First-principles data

RhFeBaO₆ [P312, trigonal]
functional: DFT (LDA)
remark: other calculations of this phase find no net moment
magnetic moment per formula unit: 1.13 μB

Ir₃Rh₂ [I4/mmm, tetragonal]
functional: DFT-r2SCAN
magnetic moment per formula unit: 0.00 μB

Mn₂EuAs₂ [P-3m1, trigonal]
functional: DFT-HSE06
remark: not the ground state
magnetic moment per formula unit: 16.98 μB

Mn₂P₂As₃Cl₃ [P31m, trigonal]
functional: rev-vdW-DF2
remark: another spin order may be lower
magnetic moment per formula unit: 8.67 μB

USrBa₂O₆ [P2₁/c, monoclinic]
functional: r2SCANh
magnetic moment per formula unit: 0.00 μB

ZnBa₂O₂Te [P4/mmm, tetragonal]
functional: DFT-HSE06
magnetic moment per formula unit: 0.00 μB

Pb₂RuCaO₆ [R-3, rhombohedral]
functional: DFT (LDA)
magnetic moment per formula unit: 0.89 μB

Zn₂GeTe₄ [I-4, tetragonal]
functional: HSE06+D3
magnetic moment per formula unit: 0.00 μB

Ir₃Pr₂Si₅ [Ibam, orthorhombic]
functional: DFT-r2SCAN
remark: 4f moments left out
magnetic moment per formula unit: 0.00 μB

Eu2CoAg [P4/mmm]
functional: DFT-PBEsol
remark: doubtful; another spin order may be lower
magnetic moment per formula unit: 13.21 μB

MgBe3Te4 [P-4m2]
functional: r2SCAN+rVV10
magnetic moment per formula unit: 0.00 μB

NpCoKN₃ [P-1, triclinic]
functional: DFT-r2SCAN
magnetic moment per formula unit: 0.00 μB

Mo₅Si₆ [I4/mmm, tetragonal]
functional: DFT-r2SCAN
magnetic moment per formula unit: 0.00 μB

In₃KBr₄ [Pm-3m, cubic]
functional: r2SCAN+rVV10
magnetic moment per formula unit: 0.00 μB

inverse trirutile MoCr₂O₆
functional: r2SCAN+U
magnetic moment per formula unit: 0.00 μB

HfO₂ [Pbcn, orthorhombic]
functional: DFT-r2SCAN
magnetic moment per formula unit: 0.00 μB